Computed values

At the DFT-r2SCAN level, O25Ta9V in I-4 shows a mean atomic volume of 13.5 A^3/atom.